First-principles data

| Crystal | Space group | Case | expt. | Functional | Remark | Result |
|---|---|---|---|---|---|---|
| Fe3Pd5 | Cmmm, #65 | - | - | r²SCAN | - | isochoric molar heat capacity at 50 K 59.2 J/(mol K); isochoric molar heat capacity at 100 K 134.4 J/(mol K); isochoric molar heat capacity at 200 K 179.2 J/(mol K); isochoric molar heat capacity at 298 K 189.6 J/(mol K); isochoric molar heat capacity at 600 K 196.8 J/(mol K); isochoric molar heat capacity at 1000 K 198.4 J/(mol K) |
| Ta4FeSi | P4/mcc, #124 | - | - | r²SCAN | - | energy above the ground-state hull 43 meV atom⁻¹; cohesion energy 7.17 eV atom⁻¹; N(EF) 0.69 per eV per atom; γ_bare 9.72 mJ/(mol K²); ρ_calc 13.99 g/cc; formation energy per atom including spin-orbit coupling -0.321 eV atom⁻¹ |
| Rh2ZrSn | Pmmn, #59 | - | - | r²SCAN | - | energy above the ground-state hull 34 meV atom⁻¹; cohesion energy 5.77 eV atom⁻¹; N(EF) 0.50 per eV per atom; γ_bare 4.72 mJ/(mol K²); ρ_calc 10.14 g/cc; formation energy per atom including spin-orbit coupling -0.804 eV atom⁻¹ |
| VNO | P21/c | - | - | GGA-PBEsol | - | lowest optical-branch frequency at the BZ center (negative for an imaginary mode) 190.4 cm⁻¹; average linear thermal expansion coefficient at 300 K 5.978 10⁻⁶/K; Grüneisen parameter at 300 K 1.421; heat capacity at 300 K under constant pressure 51.81 J/(mol K); absolute entropy at 298.15 K 38.07 J/(mol K) |
| Ba6PdAg2N | P21/c, #14 | - | - | r²SCAN | - | energy above the ground-state hull 69 meV atom⁻¹; cohesion energy 3.04 eV atom⁻¹; N(EF) 0.71 per eV per atom; γ_bare 16.7 mJ/(mol K²); ρ_calc 5.20 g/cc |
| Ti4FeCo | P4/mmm, #123 | - | - | r²SCAN | - | energy above the ground-state hull 46 meV atom⁻¹; cohesion energy 4.86 eV atom⁻¹; N(EF) 0.94 per eV per atom; γ_bare 13.38 mJ/(mol K²); ρ_calc 5.88 g/cc |
| Pt2Ag3 | Pm, #6 | - | - | r²SCAN | - | energy above the ground-state hull 39 meV atom⁻¹; cohesion energy 4.02 eV atom⁻¹; N(EF) 0.44 per eV per atom; γ_bare 5.20 mJ/(mol K²); ρ_calc 14.54 g/cc; formation energy per atom including spin-orbit coupling -0.015 eV atom⁻¹ |
| LuNiP | P63/mmc, #194 | - | - | r²SCAN | - | energy above the ground-state hull 0.0 meV atom⁻¹; cohesion energy 5.41 eV atom⁻¹; N(EF) 0.38 per eV per atom; γ_bare 2.70 mJ/(mol K²); ρ_calc 9.23 g/cc |
| BaEuZn2O2Se2 | P3m1 | - | - | r²SCAN | - | energy above the ground-state hull 39 meV atom⁻¹; cohesion energy 4.21 eV atom⁻¹; N(EF) 0.21 per eV per atom; γ_bare 3.92 mJ/(mol K²); ρ_calc 5.88 g/cc |
| ZrMoSe4 | P-6m2 | - | - | PBEsol+DMFT | doubtful: differences from other cells or methods may come from unequal k-meshes, smearings or other settings | Sommerfeld parameter γ 2.760 mJ/(mol K²) |
| ZrNiAuAl | P63mc, #186 | - | - | r²SCAN | - | energy above the ground-state hull 35 meV atom⁻¹; cohesion energy 4.97 eV atom⁻¹; N(EF) 0.48 per eV per atom; γ_bare 4.52 mJ/(mol K²); ρ_calc 9.45 g/cc; formation energy per atom including spin-orbit coupling -0.663 eV atom⁻¹ |
| ZrPd4Zn2In | P4/mmm, #123 | - | - | r²SCAN | - | energy above the ground-state hull 75 meV atom⁻¹; cohesion energy 4.03 eV atom⁻¹; N(EF) 0.42 per eV per atom; γ_bare 7.84 mJ/(mol K²); ρ_calc 9.88 g/cc |
| Li3Ba6I14 | P3, #143 | - | - | r²SCAN+rVV10 | - | energy above the ground-state hull 31 meV atom⁻¹; cohesion energy 3.52 eV atom⁻¹; N(EF) 0.22 per eV per atom; γ_bare 11.7 mJ/(mol K²); ρ_calc 4.80 g/cc; formation energy per atom including spin-orbit coupling -1.830 eV atom⁻¹ |
| Sr3Ni2PuO9 | P-3m1, #164 | - | - | r²SCAN+U | - | energy above the ground-state hull 28 meV atom⁻¹; N(EF) 0.14 per eV per atom; γ_bare 4.8 mJ/(mol K²); ρ_calc 6.70 g/cc; formation energy per atom including spin-orbit coupling -2.489 eV atom⁻¹ |
| B1 sodium bromide (NaBr) | - | - | linear thermal expansion coefficient 42 10⁻⁶/K (rocksalt, 293 K), Grüneisen parameter 1.72, heat capacity 12.29 cal/(mol K) (298 K), standard entropy 83.7 J/(mol K) (B1, 298 K) | LDA | - | average linear thermal expansion coefficient at 300 K 34.10 10⁻⁶/K; Grüneisen parameter at 300 K 1.643; heat capacity at 300 K under constant pressure 50.78 J/(mol K); absolute entropy at 298.15 K 82.62 J/(mol K) |
| La3Fe | Pnma, #62 | - | - | r²SCAN | - | energy above the ground-state hull 146 meV atom⁻¹; cohesion energy 3.97 eV atom⁻¹; N(EF) 0.84 per eV per atom; γ_bare 7.92 mJ/(mol K²); ρ_calc 6.37 g/cc |
| Sc3CoIn | P63/mmc, #194 | -2.4% strain applied along the [1-100] axis | - | PBEsol+DMFT | - | Sommerfeld parameter γ 12.660 mJ/(mol K²) |
| Pd8SbTe2 | C2/m, #12 | - | - | r²SCAN | - | energy above the ground-state hull 32 meV atom⁻¹; cohesion energy 3.95 eV atom⁻¹; N(EF) 0.38 per eV per atom; γ_bare 10.0 mJ/(mol K²); ρ_calc 10.78 g/cc; formation energy per atom including spin-orbit coupling -0.309 eV atom⁻¹ |
| zinc-blende manganese monotelluride (MnTe) | - | - | MnTe (P63/mmc): heat capacity 17.4 cal/(mol K) (298 K) | r²SCAN+rVV10 | - | isochoric molar heat capacity at 50 K 21.8 J/(mol K); isochoric molar heat capacity at 100 K 36.6 J/(mol K); isochoric molar heat capacity at 200 K 45.8 J/(mol K); isochoric molar heat capacity at 298 K 48.0 J/(mol K); isochoric molar heat capacity at 600 K 49.4 J/(mol K); isochoric molar heat capacity at 1000 K 49.8 J/(mol K) |
| VWRu | P4/nmm, #129 | - | - | PBEsol+DMFT | - | Sommerfeld parameter γ 5.679 mJ/(mol K²) |
| CrPd2 | Pnma, #62 | - | - | r²SCAN | - | energy above the ground-state hull 0.0 meV atom⁻¹; cohesion energy 4.05 eV atom⁻¹; N(EF) 1.00 per eV per atom; γ_bare 7.08 mJ/(mol K²); ρ_calc 9.93 g/cc |
| PtGeSe | Pca21, #29 | temperature: 300 | - | self-consistent phonons (a learned potential corrected by r²SCAN+rVV10, on DFT's structure as the potential relaxed it when warm) | - | SCPH phonon free energy at 300 K using a machine-learned potential corrected to r2SCAN -13.9 meV atom⁻¹; S_vib (300 K, SCPH, r2SCAN-corrected MLIP) 93.3 J/(mol K); lowest temperature of dynamical stability from SCPH with an r2SCAN-corrected MLIP 0.0 K; lattice anharmonicity σ at 300 K (SCPH with an r²SCAN-corrected force field, zero-point effects omitted) 0.14 |
| Ti2Pt2SnSi | P-4m2 | - | - | PET-OMAD-S (machine-learned potential) | - | average linear thermal expansion coefficient at 300 K 7.243 10⁻⁶/K; Grüneisen parameter at 300 K 1.609; heat capacity at 300 K under constant pressure 138.78 J/(mol K); absolute entropy at 298.15 K 180.30 J/(mol K) |
| Ba2Sr5Au4 | C2/m, #12 | - | - | r²SCAN | - | energy above the ground-state hull 29 meV atom⁻¹; cohesion energy 3.03 eV atom⁻¹; N(EF) 0.55 per eV per atom; γ_bare 14.2 mJ/(mol K²); ρ_calc 6.13 g/cc; formation energy per atom including spin-orbit coupling -0.603 eV atom⁻¹ |
| Sc2TiNbO7 | Cm | - | - | PBEsol+DMFT | - | Sommerfeld parameter γ 9.14 mJ/(mol K²) |
| Ni6BiSb | Cmmm | - | - | PBEsol+DMFT | - | Sommerfeld parameter γ 24.232 mJ/(mol K²) |
| silicon(IV) sulfide (SiS2) | I-43m, #217 | - | SiS2 (Ibam): heat capacity 18.52 cal/(mol K) (298 K) | a learned potential, harmonic, at constant volume, without any electrons' part, on a structure that the potential relaxed and DFT didn't | - | harmonic heat capacity at 298 K by a learned potential 60.0 J/(mol K) |
| CsPb2F7 | Cmmm, #65 | - | - | r²SCAN | - | energy above the ground-state hull 85 meV atom⁻¹; cohesion energy 3.67 eV atom⁻¹; N(EF) 0.24 per eV per atom; γ_bare 5.5 mJ/(mol K²); ρ_calc 5.97 g/cc; formation energy per atom including spin-orbit coupling -2.358 eV atom⁻¹ |
| MgGa2Te2Se2 | P1, #1 | - | - | r²SCAN+rVV10 | - | vibrational entropy S_vib at T = 50 K 42.0 J/(mol K); vibrational entropy S_vib at T = 100 K 104.3 J/(mol K); vibrational entropy S_vib at T = 200 K 200.2 J/(mol K); vibrational entropy S_vib at T = 298 K 263.9 J/(mol K); vibrational entropy S_vib at T = 600 K 382.2 J/(mol K); vibrational entropy S_vib at T = 1000 K 471.1 J/(mol K) |
| Sb3S4 | C2/m, #12 | - | - | PET-MAD, harmonic, at constant volume, on a structure that the potential relaxed and DFT didn't | - | harmonic heat capacity at 298 K by a learned potential 163.8 J/(mol K) |
| BeGeN2 | I-42d, #122 | - | - | r²SCAN | - | vibrational entropy S_vib at T = 50 K 0.8 J/(mol K); vibrational entropy S_vib at T = 100 K 5.6 J/(mol K); vibrational entropy S_vib at T = 200 K 22.0 J/(mol K); vibrational entropy S_vib at T = 298 K 40.8 J/(mol K); vibrational entropy S_vib at T = 600 K 92.0 J/(mol K); vibrational entropy S_vib at T = 1000 K 138.0 J/(mol K) |
| La2MnNi9 | Cmmm | - | - | r²SCAN | - | energy above the ground-state hull 13 meV atom⁻¹; cohesion energy 4.66 eV atom⁻¹; N(EF) 0.64 per eV per atom; γ_bare 18.2 mJ/(mol K²); ρ_calc 8.30 g/cc |